When Mg2InSbO6 (space group R3) (-2% uniaxial strain parallel to [0001]) is calculated with DFT-HSE06, the mean transverse normal strain is 0.492 %. When ordered AlAs0.8Sb0.2 (space group I-4) (-1.6% uniaxial strain parallel to [001]) is calculated with DFT-r2SCAN, the mean transverse normal strain is 0.528 %. When Zn5S4Te (space group P3m1) (-1% uniaxial strain along [1-100]) is calculated with DFT-HSE06, the mean transverse normal strain is 0.278 %. We ran DFT-HSE06 on CsOsF6 (space group R-3m) (+0.5% uniaxial strain parallel to [1-100]) and found that its mean transverse normal strain is -0.088 %. We ran DFT-r2SCAN on FeIr6Cu (space group P4/mmm) (-1.2% uniaxial strain along [110]) and found that its mean transverse normal strain is 0.357 %. When MgGeN2 (space group R-3m) (-1% uniaxial strain parallel to [11-20]) is calculated with DFT-PBEsol, the mean transverse normal strain is 0.193 %.